{"formula": "WTi3N6", "sg": "No. 146", "xc": "r2SCAN", "unit cell volume (hexagonal axes) [Å³]": 319.2, "number of formula units Z": 3}
{"formula": "CuNiSb2", "sg": "No. 164", "xc": "WC", "unit cell volume [Å³]": 72.44, "number of atoms in the cell": 4}
{"formula": "LuAl2Ga2N5", "sg": "R3m", "xc": "SevenNet-l3i5 (machine-learned potential)", "cell volume V (hexagonal axes) [Å³]": 369.1, "number of formula units Z": 3}
{"formula": "Sc16SeS", "sg": "P-62m", "xc": "r2SCAN", "volume of the conventional unit cell [Å³]": 416.2, "number of atoms in the cell": 18}
{"formula": "As2SeTe2", "sg": "R3m", "xc": "PET-OMAD-S+D3(BJ) (machine-learned potential)", "volume of the unit cell (hexagonal axes) [Å³]": 358.8, "number of atoms in the cell": 15}
{"formula": "Al2Hf4CB", "sg": "No. 164", "xc": "PET-MAD-S 1.6 (machine-learned potential)", "cell volume [Å³]": 135.0, "number of formula units Z": 1}
{"formula": "Zn2MgTe3", "sg": "No. 156", "xc": "PET-OMAD-S (machine-learned potential)", "unit-cell volume [Å³]": 178.1, "number of formula units Z": 1}
{"formula": "TiTaHfSi6", "sg": "No. 3", "xc": "PBEsol", "volume of the unit cell (Z = 1) [Å³]": 131.5}
{"formula": "Hf3TiTe2", "sg": "C2/m", "xc": "PBEsol", "volume of the conventional unit cell [Å³]": 534.5, "number of formula units Z": 4}
{"formula": "GaNi2PtSc4", "sg": "No. 166", "xc": "PBEsol", "unit cell volume (hexagonal axes, Z = 3) [Å³]": 397.6, "volume per atom [Å³]": 16.57}
{"formula": "zinc-blende InAs", "sg": "F-43m", "xc": "PBEsol", "unit-cell volume [Å³]": 226.0, "number of atoms in the cell": 8}
{"formula": "CdCo2Ge", "sg": "Fm-3m", "xc": "LDA", "cell volume (Z = 4) [Å³]": 199.4}